Calculated properties

With r²SCAN+rVV10, we obtain for the calcium indium phosphide CaIn2P2 (R-3m, #166) (at 300 K) a frequency below which heat is carried (50%) of 45 cm-1 and a frequency below which heat is carried (90%) of 113 cm-1.